antiperovskite Co3InN; PBEsol; total spin moment: 2.63 μB/formula unit
LiNbPtZn in F-43m, cubic; r2SCAN; magnetic moment per formula unit: 0.00 μB
Mn2Fe4AlS8 in C2, monoclinic; r2SCAN (remark: the magnetic order is undecided); net moment: 0.00 μB/formula unit
A15 Ti3Ir; BLYP; total magnetic moment: 0.00 μB/formula unit
ZrSbAs in P4/nmm, tetragonal; r2SCAN; total spin moment: 0.00 μB/formula unit
FePt2Ni in C2/m, monoclinic; LDA (remark: another spin order may be lower); total magnetic moment per formula unit: 4.67 μB
SrIn2Pb4 in P-1, triclinic; r2SCAN; net magnetic moment: 0.00 μB per formula unit
U6Se5S7 in Amm2, orthorhombic; r2SCAN (remark: the magnetic order is undecided); total spin moment: 12.00 μB per formula unit
KLiLa5MoTc4O18 in P2_1, monoclinic; HSE06; magnetic moment: 0.00 μB per formula unit
Li2Hg2O2BrCl in Pmma, orthorhombic; PBE; total spin moment: 0.00 μB per formula unit
Ru2FeTa in Fm-3m; revPBE; net moment per formula unit: 4.50 μB
ZnAl5 in P4/mmm, tetragonal; vdW-DF3-opt2; magnetic moment per formula unit: 0.00 μB